According to r2SCAN + SOC, Cs3RbAu4 in Pmmm has a spin-splitting energy ΔE (VB) of 0.00 meV, an α (VB spin splitting) of 0.00 eV Å, a spin splitting of the conduction band of 0.00 meV and a SOC-induced spin-splitting parameter α (conduction band) of 0.00 eV Å.
According to r2SCAN + SOC, orthorhombic perovskite zinc metagermanate has a spin-splitting energy ΔE (VB) of 0.00 meV, an α (VB spin splitting) of 0.00 eV Å, a spin splitting of the conduction band of 0.00 meV and a SOC-induced spin-splitting parameter α (conduction band) of 0.00 eV Å.
At the r2SCAN + SOC level, C8H16Cu4I4S4 in P4/n shows a spin-splitting energy ΔE (VB) of 0.00 meV, an α (VB spin splitting) of 0.00 eV Å, a spin splitting of the conduction band of 0.00 meV and a SOC-induced spin-splitting parameter α (conduction band) of 0.00 eV Å.
According to r2SCAN + SOC, NaLiTlF5 in C2/c has a spin-splitting energy ΔE (VB) of 0.00 meV, an α (VB spin splitting) of 0.00 eV Å, a spin splitting of the conduction band of 0.00 meV and a SOC-induced spin-splitting parameter α (conduction band) of 0.00 eV Å.
At the r2SCAN + SOC level, Li2ScInCl6 in R-3 shows a spin-splitting energy ΔE (VB) of 0.00 meV, an α (VB spin splitting) of 0.00 eV Å, a spin splitting of the conduction band of 0.00 meV and a SOC-induced spin-splitting parameter α (conduction band) of 0.00 eV Å.
At the r2SCAN + SOC level, C17H13BrN4O2 in P-1 shows a spin-splitting energy ΔE (VB) of 0.00 meV, an α (VB spin splitting) of 0.00 eV Å, a spin splitting of the conduction band of 0.00 meV and a SOC-induced spin-splitting parameter α (conduction band) of 0.00 eV Å.
According to r2SCAN + SOC, CaMgTe2 in Pmmn has a spin-splitting energy ΔE (VB) of 0.00 meV, an α (VB spin splitting) of 0.00 eV Å, a spin splitting of the conduction band of 0.00 meV and a SOC-induced spin-splitting parameter α (conduction band) of 0.00 eV Å.
According to r2SCAN + SOC, Li2CaAt4 in C2/m has a spin-splitting energy ΔE (VB) of 0.00 meV, an α (VB spin splitting) of 0.00 eV Å, a spin splitting of the conduction band of 0.00 meV and a SOC-induced spin-splitting parameter α (conduction band) of 0.00 eV Å.
According to r2SCAN + SOC, Rb2PbO3 in Cmc2_1 has a spin-splitting energy ΔE (VB) of 10 meV and a spin splitting of the conduction band of 0.00 meV.
At the r2SCAN + SOC level, C9H12N4S in P-1 shows a spin-splitting energy ΔE (VB) of 0.00 meV, an α (VB spin splitting) of 0.00 eV Å, a spin splitting of the conduction band of 0.00 meV and a SOC-induced spin-splitting parameter α (conduction band) of 0.00 eV Å.
According to r2SCAN + SOC, Li2Mo3S4 in P1 has a spin-splitting energy ΔE (VB) of 3 meV and a spin splitting of the conduction band of 1 meV.
At the r2SCAN + SOC level, SrGe2F6 in C2/m shows a spin-splitting energy ΔE (VB) of 0.00 meV, an α (VB spin splitting) of 0.00 eV Å, a spin splitting of the conduction band of 0.00 meV and a SOC-induced spin-splitting parameter α (conduction band) of 0.00 eV Å.
At the r2SCAN + SOC level, Rb2YNpO6 in Fm-3m shows a spin-splitting energy ΔE (VB) of 0.00 meV, an α (VB spin splitting) of 0.00 eV Å, a spin splitting of the conduction band of 0.00 meV and a SOC-induced spin-splitting parameter α (conduction band) of 0.00 eV Å.
At the r2SCAN + SOC level, Li2CoAgH6 in P-3m1 shows a spin-splitting energy ΔE (VB) of 0.00 meV, an α (VB spin splitting) of 0.00 eV Å, a spin splitting of the conduction band of 0.00 meV and a SOC-induced spin-splitting parameter α (conduction band) of 0.00 eV Å.
At the r2SCAN + SOC level, CdGa4As4S in R3m shows a spin-splitting energy ΔE (VB) of 0.00 meV and a spin splitting of the conduction band of 0.00 meV.
According to r2SCAN + SOC, CsRbCeF6 in P-31c has a spin-splitting energy ΔE (VB) of 0.00 meV, an α (VB spin splitting) of 0.00 eV Å, a spin splitting of the conduction band of 0.00 meV and a SOC-induced spin-splitting parameter α (conduction band) of 0.00 eV Å.
At the r2SCAN + SOC level, C10H7N3 in P-1 shows a spin-splitting energy ΔE (VB) of 0.00 meV, an α (VB spin splitting) of 0.00 eV Å, a spin splitting of the conduction band of 0.00 meV and a SOC-induced spin-splitting parameter α (conduction band) of 0.00 eV Å.
According to r2SCAN + SOC, AlPoBr in P2_1/c has a spin-splitting energy ΔE (VB) of 0.00 meV, an α (VB spin splitting) of 0.00 eV Å, a spin splitting of the conduction band of 0.00 meV and a SOC-induced spin-splitting parameter α (conduction band) of 0.00 eV Å.
According to r2SCAN + SOC, CsBaCuBr4 in P2_1/m has a spin-splitting energy ΔE (VB) of 0.00 meV, an α (VB spin splitting) of 0.00 eV Å, a spin splitting of the conduction band of 0.00 meV and a SOC-induced spin-splitting parameter α (conduction band) of 0.00 eV Å.
According to r2SCAN + SOC, C7H10AgN3O3 in P-1 has a spin-splitting energy ΔE (VB) of 0.00 meV, an α (VB spin splitting) of 0.00 eV Å, a spin splitting of the conduction band of 0.00 meV and a SOC-induced spin-splitting parameter α (conduction band) of 0.00 eV Å.
According to r2SCAN + SOC, K3Sc2SbTe6 in C2/m has a spin-splitting energy ΔE (VB) of 0.00 meV, an α (VB spin splitting) of 0.00 eV Å, a spin splitting of the conduction band of 0.00 meV and a SOC-induced spin-splitting parameter α (conduction band) of 0.00 eV Å.
According to r2SCAN + SOC, Cs2BiGaBr6 in I4/m has a spin-splitting energy ΔE (VB) of 0.00 meV, an α (VB spin splitting) of 0.00 eV Å, a spin splitting of the conduction band of 0.00 meV and a SOC-induced spin-splitting parameter α (conduction band) of 0.00 eV Å.
According to r2SCAN + SOC, C2H2N10Rb2 in P2_1/c has a spin-splitting energy ΔE (VB) of 0.00 meV, an α (VB spin splitting) of 0.00 eV Å, a spin splitting of the conduction band of 0.00 meV and a SOC-induced spin-splitting parameter α (conduction band) of 0.00 eV Å.
At the r2SCAN + SOC level, KLuS2 in R-3m shows a spin-splitting energy ΔE (VB) of 0.00 meV, an α (VB spin splitting) of 0.00 eV Å, a spin splitting of the conduction band of 0.00 meV and a SOC-induced spin-splitting parameter α (conduction band) of 0.00 eV Å.